compound; symmetry; system; theory; band gap of the bands used, in HSE06 with spin-orbit coupling [eV]
titanium niobium oxide (TiNb3O6); R-3; -; r2SCAN's bands fitted to HSE06's (with spin-orbit coupling); 1.39
half-Heusler HfNiSn; F-43m; -; r2SCAN's bands fitted to HSE06's (with spin-orbit coupling); 0.40
bismuth indium sulfide (Bi2In4S9); P21/m; -; r2SCAN's bands fitted to HSE06's (with spin-orbit coupling); 2.17
Sc2GeTe4; C2/m; temperature: 300, bands: hse06, carriers: holes, doping: 19; r2SCAN's bands fitted to HSE06's (with spin-orbit coupling); 1.15
sodium molybdenum oxide (NaMoO2); P-1; temperature: 900, bands: hse06, carriers: electrons, doping: 19; r2SCAN's bands fitted to HSE06's (with spin-orbit coupling); 1.88
yttrium silver telluride (YAgTe2); P-421m; -; r2SCAN's bands fitted to HSE06's (with spin-orbit coupling); 1.38